Computed values

formula	space group	system	method	remark	result	measured
tetragonal Zr$_4$MnPd	P4/mcc	-	r²SCAN + spin-orbit coupling	-	MAE density -0.40 MJ/m³; MAE -0.30 meV per magnetic atom	-
YScN2	P4/mmm	(001) surface, ending in YN over ScN, from the bulk band edges	HSE06	-	VBM depth below vacuum 2.97 eV	-
tetragonal LaYIn$_6$	P4/mmm	-	r2SCAN	-	line resistivity at 8 nm linewidth and 300 K (square cross-section, r2SCAN with any spin-orbit coupling correction) 32.7 μΩ-cm; r2SCAN Drude scattering time τ of electrons at 300 K, including any SOC correction 8.3 fs; r2SCAN Ziman electron-phonon resistivity at 77 K, SOC-corrected where applicable 3.49 μΩ-cm; ω$_p$ (r2SCAN + SOC correction, if any) 5.88 eV; d ln ρ$_e$-ph/dT at T = 300 K (r2SCAN, SOC-corrected where applicable) 0.345 % per K; resistivity along the most resistive direction divided by that along the least resistive (r²SCAN, any spin-orbit correction included) 1.01	-
triclinic PbCu$_2$MnCl$_8$	P$\bar{1}$	-	r²SCAN+U+rVV10	-	Cu spin moment magnitude (with SOC) 0.38 Bohr magnetons; Mn spin moment magnitude (with SOC) 3.91 Bohr magnetons; net spin magnetic moment including spin–orbit interaction 3.00 μB per formula unit	-
Co4B2H	I-42m	-	r2SCAN	-	modulus of rigidity 120 GPa; Young modulus 313 GPa	-
tetragonal CaAgBi$_2$	P4/mmm	-	r²SCAN+rVV10	-	avg. Bader charge (Ca) 1.35 e; avg. Bader charge (Ag) -0.24 e; avg. Bader charge (Bi) -0.56 e	-
orthorhombic bismuth oxyiodate (BiO(IO$_3$))	Pca2$_1$	-	r2SCAN	-	n$_a$ 2.352; n$_b$ 2.228; index of refraction for c-polarized light 2.350	-
trigonal Fr$_3$Hg$_2$F$_9$	P$\bar{3}$m1	-	r2SCAN	-	spacing between the uppermost valence band and the next one of like spin 0.01 eV	-
orthorhombic potassium cyanide	Pmmn	-	revPBE, Reuss's bound, as under hydrostatic pressure	-	bulk modulus 11 GPa	KCN (NaCl type, Fm-3m): bulk modulus = 14.3 GPa
monoclinic NaLi$_3$Th$_2$Se$_6$	C2/m	-	r2SCAN	-	Th NQCC (absolute value) 724 MHz; frequency of the uppermost Th NQR line 210 MHz	-
tetragonal PbVO$_2$H	P4/mmm	-	PBEsol+U	-	maximum atom-resolved spin moment 1.852 Bohr magnetons	-
La2RhAgC	P4/mmm	-	r2SCAN	-	volume per atom 22.4 A^3/atom	-
rhombohedral K$_4$NpPu$_3$O$_8$	R$\bar{3}$m	237Np Mössbauer spectrum	r2SCAN	-	Np isomer shift δ (vs. NpAl$_2$) 21 mm/s	-
hexagonal Sc$_2$AlN	P6$_3$/mmc	-	r2SCAN	-	bulk modulus 113 GPa	-
La6P3TeS2	C2/m	-	r²SCAN+rVV10	-	perceptual lightness L* 55; a* (CIELAB colour) -10; b* (CIELAB color) -8; CIELAB chroma C* 13	-
amorphous Ge0.9Ta0.1O2.05 on 4H-SiC	-	-	r²SCAN with hybrid band edges	a learned potential made the glass	valence band offset (barrier for holes) 3.223 eV	-
hexagonal lutetium oxyselenide (Lu$_2$O$_2$Se)	P6$_3$/mmc	-	r²SCAN+rVV10	-	theoretical band gap E$_g$ 2.41 eV	-
BaScS2F	P4/mmm	at 600 K	r2SCAN	-	phononic part of the thermal conductivity for heat flow along the crystallographic a axis 2.2 W/(m·K); κ$_{ph}$ ∥ b 2.2 W/(m·K); lattice thermal conductivity along [001] 2.7 W/(m·K)	-
monoclinic Ag$_5$SbS$_6$	C2/m	-	r2SCAN	-	E$_f$ -0.13 eV/atom	-
monoclinic Ca$_2$CrTaO$_6$	P2$_1$/m	-	r²SCAN+U	-	EFG V$_{zz}$ (Cr) -3.00 ×10²¹ V/m²; chromium electric field gradient (EFG) asymmetry parameter 0.09; Cr NQCC (absolute value) 10.9 MHz; frequency of the uppermost Cr NQR line 5.45 MHz; EFG V$_{zz}$ (Ta) 15.7 ×10²¹ V/m²; tantalum electric field gradient (EFG) asymmetry parameter 0.14	-
tetragonal La$_8$SiSb$_5$	I$\bar{4}$	-	r²SCAN+rVV10	-	volume per atom 31.7 A^3/atom	-
orthorhombic KSc$_2$F$_7$	Cmmm	-	HSE06	-	theoretical band gap E$_g$ 8.35 eV	-
ZrSiO$_4$ glass	-	Cu interstitial, mean over sites	r2SCAN	the same calculation in HSE06 failed its lab check; a learned potential made the glass	(+3/+2) triple donor level above the valence band -0.26 eV; (+2/+1) double donor level above the valence band 1.13 eV; (+1/0) donor level above the valence band 3.91 eV; (0/-1) acceptor level above the valence band 3.64 eV; (+1/-1) transition level above the valence band 3.78 eV	-
IrSbTe	P213	I on Te's site	r²SCAN with HSE06 band edges	further charges may be stable	(+1/0) donor level above the valence band 1.23 eV; (+1/0) donor level below the conduction band 0.03 eV	-